{"compound": "Al3As4B", "space_group": "P-43m", "method": "PBEsol", "maximum phonon frequency at Γ (simulation cell) [cm^-1]": 528.9, "mixing enthalpy with respect to F-43m AlAs and F-43m BAs [meV atom⁻¹]": 132.8}